| formula | space group | case | method | remark | result |
|---|---|---|---|---|---|
| β-beryllium hydroxide | - | holes in the valence band | r²SCAN with spin–orbit coupling | - | Seebeck coefficient at 900 K and a carrier concentration of 1e+18 cm⁻³ 906 uV/K; Seebeck coefficient at 900 K and a carrier concentration of 1e+19 cm⁻³ 708 uV/K; Seebeck coefficient at 900 K and a carrier concentration of 1e+20 cm⁻³ 510 uV/K; Seebeck coefficient at 900 K and a carrier concentration of 1e+21 cm⁻³ 314 uV/K |
| Bi2GeSe4 | R3m | holes in the valence band | r²SCAN with spin–orbit coupling | The undoped crystal's own electrons and holes change the coefficient by 10 μV/K or more up to 10¹⁹ per cm³ at 300 K, up to 10²⁰ at 600 K and up to 10²⁰ at 900 K, and the second set's often at heavier doping and lower temperature too. Those values, of which some even have their sign reversed, hang on the overlap, and on giving electrons and holes the same relaxation time. r2SCAN can close a real gap. HSE06 gives these bands a gap of 0.03 eV | Seebeck coefficient at 900 K and a carrier concentration of 1e+18 cm⁻³ -6 uV/K; Seebeck coefficient at 900 K and a carrier concentration of 1e+19 cm⁻³ 0 uV/K; Seebeck coefficient at 900 K and a carrier concentration of 1e+20 cm⁻³ 55 uV/K; Seebeck coefficient at 900 K and a carrier concentration of 1e+21 cm⁻³ 74 uV/K |
| CaSc2TiO6 | R3 | electrons | r²SCAN with spin–orbit coupling | The electrons are so heavy that they may hop rather than move in bands, which the calculation assumes | Seebeck coefficient at 900 K and a carrier concentration of 1e+18 cm⁻³ -909 uV/K; Seebeck coefficient at 900 K and a carrier concentration of 1e+19 cm⁻³ -710 uV/K; Seebeck coefficient at 900 K and a carrier concentration of 1e+20 cm⁻³ -512 uV/K; Seebeck coefficient at 900 K and a carrier concentration of 1e+21 cm⁻³ -312 uV/K |
| Au3ScO6 | P-1 | holes | HSE06 with spin–orbit coupling | - | Seebeck coefficient at 900 K and a carrier concentration of 1e+18 cm⁻³ 774 uV/K; Seebeck coefficient at 900 K and a carrier concentration of 1e+19 cm⁻³ 576 uV/K; Seebeck coefficient at 900 K and a carrier concentration of 1e+20 cm⁻³ 380 uV/K; Seebeck coefficient at 900 K and a carrier concentration of 1e+21 cm⁻³ 196 uV/K |
| HgCd4O5 | C2/m | n-type conduction | r²SCAN with spin–orbit coupling | The undoped crystal's own electrons and holes change the coefficient by 10 μV/K or more up to 10²⁰ per cm³ at 300 K, up to 10²⁰ at 600 K and up to 10²⁰ at 900 K, and the second set's often at heavier doping and lower temperature too. Those values, of which some even have their sign reversed, hang on the overlap, and on giving electrons and holes the same relaxation time. r2SCAN can close a real gap | Seebeck coefficient at 900 K and a carrier concentration of 1e+18 cm⁻³ 17 uV/K; Seebeck coefficient at 900 K and a carrier concentration of 1e+19 cm⁻³ 16 uV/K; Seebeck coefficient at 900 K and a carrier concentration of 1e+20 cm⁻³ -3 uV/K |
| WCoB | Pnma | electrons | r²SCAN with spin–orbit coupling | The undoped crystal's own electrons and holes change the coefficient by 10 μV/K or more up to 10²¹ per cm³ at 300 K, up to 10²¹ at 600 K and up to 10²¹ at 900 K, and the second set's often at heavier doping and lower temperature too. Those values hang on the overlap, and on giving electrons and holes the same relaxation time. r2SCAN can close a real gap. HSE06 gives these bands no gap | Seebeck coefficient at 900 K and a carrier concentration of 1e+18 cm⁻³ -11 uV/K; Seebeck coefficient at 900 K and a carrier concentration of 1e+19 cm⁻³ -11 uV/K; Seebeck coefficient at 900 K and a carrier concentration of 1e+20 cm⁻³ -12 uV/K; Seebeck coefficient at 900 K and a carrier concentration of 1e+21 cm⁻³ -22 uV/K |
| CsTmS2 | R-3m | holes in the valence band | r²SCAN with spin–orbit coupling | - | Seebeck coefficient at 900 K and a carrier concentration of 1e+18 cm⁻³ 740 uV/K; Seebeck coefficient at 900 K and a carrier concentration of 1e+19 cm⁻³ 542 uV/K; Seebeck coefficient at 900 K and a carrier concentration of 1e+20 cm⁻³ 348 uV/K; Seebeck coefficient at 900 K and a carrier concentration of 1e+21 cm⁻³ 182 uV/K |
| CsPO2F2 (cesium difluorophosphate) | Pnma | n-type conduction | r²SCAN with spin–orbit coupling | - | Seebeck coefficient at 900 K and a carrier concentration of 1e+18 cm⁻³ -553 uV/K; Seebeck coefficient at 900 K and a carrier concentration of 1e+19 cm⁻³ -356 uV/K; Seebeck coefficient at 900 K and a carrier concentration of 1e+20 cm⁻³ -171 uV/K |
| monoclinic copper germanium sulfide | - | holes in the valence band | HSE06 with spin–orbit coupling | - | Seebeck coefficient at 900 K and a carrier concentration of 1e+18 cm⁻³ 710 uV/K; Seebeck coefficient at 900 K and a carrier concentration of 1e+19 cm⁻³ 517 uV/K; Seebeck coefficient at 900 K and a carrier concentration of 1e+20 cm⁻³ 323 uV/K; Seebeck coefficient at 900 K and a carrier concentration of 1e+21 cm⁻³ 148 uV/K |
| Cd2Ge2AsP3 | C2 | n-type conduction | HSE06 with spin–orbit coupling | - | Seebeck coefficient at 900 K and a carrier concentration of 1e+18 cm⁻³ -387 uV/K; Seebeck coefficient at 900 K and a carrier concentration of 1e+19 cm⁻³ -222 uV/K; Seebeck coefficient at 900 K and a carrier concentration of 1e+20 cm⁻³ -171 uV/K |
| CsZn2(BO3)Cl2 | R32 | electrons | HSE06 with spin–orbit coupling | - | Seebeck coefficient at 900 K and a carrier concentration of 1e+18 cm⁻³ -540 uV/K; Seebeck coefficient at 900 K and a carrier concentration of 1e+19 cm⁻³ -344 uV/K; Seebeck coefficient at 900 K and a carrier concentration of 1e+20 cm⁻³ -160 uV/K |
| Bi2Te3 | R3m | holes | r²SCAN with spin–orbit coupling | The undoped crystal's own electrons and holes change the coefficient by 10 μV/K or more up to 10¹⁸ per cm³ at 300 K, up to 10²⁰ at 600 K and up to 10²⁰ at 900 K, and the second set's often at heavier doping and lower temperature too. Those values, of which some even have their sign reversed, hang on the gap, and on giving electrons and holes the same relaxation time. r2SCAN usually makes a gap too narrow. HSE06 gives these bands a gap of 0.25 eV | Seebeck coefficient at 900 K and a carrier concentration of 1e+18 cm⁻³ -47 uV/K; Seebeck coefficient at 900 K and a carrier concentration of 1e+19 cm⁻³ -17 uV/K; Seebeck coefficient at 900 K and a carrier concentration of 1e+20 cm⁻³ 203 uV/K; Seebeck coefficient at 900 K and a carrier concentration of 1e+21 cm⁻³ 161 uV/K |